{"compound": "HgAs2", "space_group": "C2/m", "method": "r2SCAN+rVV10", "energy above hull [meV/atom]": 18, "cohesive energy [eV/atom]": 2.27, "states at Fermi level [per eV per atom]": 0.11, "unenhanced Sommerfeld coefficient [mJ/(mol K²)]": 0.75, "density [g/cm³]": 8.06, "formation energy with spin-orbit coupling [eV/atom]": 0.010}
{"compound": "Rh4Cu3Sb", "space_group": "I4/mmm", "method": "r²SCAN", "energy above hull [meV/atom]": 39, "cohesive energy [eV/atom]": 4.62, "states at Fermi level [per eV per atom]": 1.06, "unenhanced Sommerfeld coefficient [mJ/(mol K²)]": 20.00, "density [g/cm³]": 11.01, "formation energy with spin-orbit coupling [eV/atom]": -0.116}
{"compound": "Ta2Mo3", "space_group": "P4/mmm", "method": "r²SCAN", "energy above hull [meV/atom]": 21, "cohesive energy [eV/atom]": 6.74, "states at Fermi level [per eV per atom]": 0.47, "unenhanced Sommerfeld coefficient [mJ/(mol K²)]": 5.55, "density [g/cm³]": 13.13, "formation energy with spin-orbit coupling [eV/atom]": -0.184}
{"compound": "YZn3", "space_group": "Cmcm", "method": "r²SCAN", "energy above hull [meV/atom]": 0.0, "cohesive energy [eV/atom]": 2.54, "states at Fermi level [per eV per atom]": 0.47, "unenhanced Sommerfeld coefficient [mJ/(mol K²)]": 4.40, "density [g/cm³]": 6.57}
{"compound": "Hf10RuSb5", "space_group": "I422", "method": "r²SCAN", "energy above hull [meV/atom]": 23, "cohesive energy [eV/atom]": 5.73, "states at Fermi level [per eV per atom]": 0.49, "unenhanced Sommerfeld coefficient [mJ/(mol K²)]": 18.4, "density [g/cm³]": 12.32, "formation energy with spin-orbit coupling [eV/atom]": -0.564}
{"compound": "Hf2VNi9", "space_group": "P4/mmm", "method": "r²SCAN", "energy above hull [meV/atom]": 58, "cohesive energy [eV/atom]": 5.29, "states at Fermi level [per eV per atom]": 0.32, "unenhanced Sommerfeld coefficient [mJ/(mol K²)]": 9.1, "density [g/cm³]": 10.72, "formation energy with spin-orbit coupling [eV/atom]": -0.355}
{"compound": "HfZrRh6", "space_group": "P4/mmm", "method": "r²SCAN", "energy above hull [meV/atom]": 0.0, "cohesive energy [eV/atom]": 6.35, "states at Fermi level [per eV per atom]": 0.76, "unenhanced Sommerfeld coefficient [mJ/(mol K²)]": 14.32, "density [g/cm³]": 12.2, "formation energy with spin-orbit coupling [eV/atom]": -0.760}
{"compound": "MgZrBi", "space_group": "P4/nmm", "method": "r²SCAN", "energy above hull [meV/atom]": 0.0, "cohesive energy [eV/atom]": 3.67, "states at Fermi level [per eV per atom]": 0.24, "unenhanced Sommerfeld coefficient [mJ/(mol K²)]": 1.71, "density [g/cm³]": 7.35, "formation energy with spin-orbit coupling [eV/atom]": -0.409}